| compound | space group | case | functional | result |
|---|---|---|---|---|
| Ruddlesden-Popper Ba₄Zr₃S₁₀ | I4/mmm | +1.5% uniaxial strain along [110] | PBE0 | theoretical lowest direct band-gap energy E_dir 2.195 eV; E(ε) − E(0) 1.578 meV atom⁻¹; uniaxial stress (+ tensile, − compressive) 1.283 GPa |
| Sr2Pd7ZnP3 | I-4m2 | - | r²SCAN | rigidity modulus 44.1 GPa; Young's modulus of elasticity 118 GPa; ν 0.34; mass per unit volume 7.88 g/cc; bulk modulus B 120 GPa; elastic anisotropy index Aᵁ 0.35 |
| BaGeN2 | Cmce | B on Ge's site | r2SCAN, against HSE06's band edges | donor level below the CBM 2.53 eV; E_A − E_V 1.37 eV; trap depth of the deepest defect level, relative to the nearest band edge 1.37 eV |
| Tl2Ag2UTe4 | C2/m | - | HSE | theoretical E_g (direct) 1.36 eV |